Simulation summary

1. AlCaGdO₄ (C2/m, #12): GGA-PBE unit-cell volume 327.9 Å³, number of atoms in the cell 28
2. CoFeScZr (P4mm, #99): AM05 unit cell volume 59.80 Å³, number of atoms in the cell 4
3. BrCl₂LiMg (P2₁/m, #11): r2SCAN+rVV10 unit cell volume 218.0 Å³, number of formula units Z 2
4. NiO₆Pb₂W (Fm-3m, #225): r2SCAN+U unit cell volume (40 atoms) 503.2 Å³
5. Co₂CuTi₂ (Immm, #71): vdW-DF3-opt1 unit cell volume 128.9 Å³, number of formula units Z 2
6. Cd₂MgO₆Te (R3, #146): r²SCAN cell volume V (hexagonal axes) 349.2 Å³, number of atoms in the cell 30, volume per atom 11.64 Å³
7. Mo₃Ta (Fm-3m, #225): rMS-RPBEl cell volume V (16 atoms) 256.9 Å³, volume per atom 16.05 Å³
8. KGaHg2 (F-43m): SCAN unit cell volume (16 atoms) 412.6 Å³
9. Ag₄LaMg₃ (R-3m, #166): r²SCAN cell volume (hexagonal axes) 513.8 Å³, number of formula units Z 3, volume per atom 21.41 Å³
10. AlGa₄InSb₆ (P3m1, #156): r²SCAN cell volume 359.6 Å³, number of atoms in the cell 12
11. CsI₆K₂Na₃ (C2/m, #12): r2SCAN+rVV10 volume of the unit cell (24 atoms) 953.3 Å³
12. CaTe₅Zn₄ (I-4m2, #119): DFT-LDA cell volume V 590.7 Å³, number of atoms in the cell 20
13. Sb2Te2S (R-3m): HSE06+D3 cell volume V (hexagonal axes) 413.2 Å³, number of formula units Z 3, volume per atom 27.55 Å³
14. Co₅CuTi₆ (Immm, #71): MACE-MPA-0 (machine-learned potential) unit cell volume (24 atoms) 322.1 Å³
15. gamma-TiAl (P4/mmm): EAM (force field) conventional cell volume 33.46 Å³, number of atoms in the cell 2
16. CuN₃Si₂ (Cmc2₁, #36): r²SCAN unit cell volume (Z = 4) 237.6 Å³
17. Ba₂GeSe (Cmcm, #63): r2SCAN+rVV10 cell volume V (16 atoms) 559.7 Å³
18. As2PCl (P3m1): rev-vdW-DF2 conventional cell volume 253.8 Å³, number of atoms in the cell 12
19. O₄SnZr (I-4m2, #119): r²SCAN unit cell volume 168.8 Å³, number of atoms in the cell 12
20. villiaumite (FNa): vdW-DF-cx conventional cell volume (Z = 4) 104.2 Å³
21. Co₃Cu₃Fe₂ (P4mm, #99): GGA-PBEsol unit-cell volume (Z = 1) 87.79 Å³
22. K3Ag2PuBr9 (C2/m): r2SCAN+U cell volume 1003 Å³, number of atoms in the cell 30
23. AgAuRhZn₃ (I4/mmm, #139): BEEF-vdW unit cell volume 379.0 Å³, number of atoms in the cell 24
24. Cs2LiAlI6 (P4/mmm): PET-MAD-S 1.6 (machine-learned potential) volume of the unit cell (10 atoms) 401.4 Å³, volume per atom 40.14 Å³
25. tetragonal perovskite BaO₃Ti: SevenNet-l3i5 (machine-learned potential) unit cell volume (Z = 1) 67.28 Å³, volume per atom 13.46 Å³
26. InGaAl2P4 (P-42m): GGA-PBEsol unit cell volume 172.0 Å³, number of formula units Z 1
27. FeMoO₄ (I4₁md, #109): r2SCAN+U unit cell volume 262.1 Å³, number of formula units Z 4
28. O₉P₂SiV (P-1, #2): r2SCAN+U volume of the conventional unit cell (Z = 2) 360.6 Å³
29. W (Im-3m): EAM (force field) cell volume (2 atoms) 31.70 Å³
30. O₈Te₃ (C2, #5): r²SCAN volume of the conventional unit cell (22 atoms) 300.3 Å³
31. B₇GaN₄P₄ (Pmm2, #25): GFN1-xTB (tight binding) volume of the conventional unit cell 205.0 Å³, number of atoms in the cell 16
32. RuGe (Pnma): GGA-PBEsol unit cell volume 115.8 Å³, number of atoms in the cell 8